Computed values

## orthorhombic Ca2ZnMoN4 (#31)
DFT-r2SCAN results
remark: signs depend on the cell's orientation
electro-optic coefficient r33: 1.89 pm/V
electro-optic coefficient r23: -0.83 pm/V
electro-optic coefficient r42: -0.51 pm/V
electro-optic coefficient r13: -0.44 pm/V
electro-optic coefficient r51: -0.38 pm/V

## hexagonal scandium monoselenide (#194)
DFT-r2SCAN results
number of 3d electrons per scandium atom in filled states: 1.9
Sc 3d-band center vs. EF (occupied states): -3.06 eV
number of 4p electrons per selenium atom in filled states: 4.7
Se 4p-band center vs. EF (occupied states): -4.87 eV

## monoclinic lutetium titanate (#12)
AM05 results
directionally averaged hole effective mass (harmonic mean): 1.256 m₀

## CaGe2O5 (P-1), Tb on Ca's site, in the growth that favours it most
r2SCAN with HSE06 band edges results
remark: further charges may be stable
formation energy (charge +1, Fermi level at VBM): -2.93 eV
formation energy (charge 0, Fermi level at VBM): 1.65 eV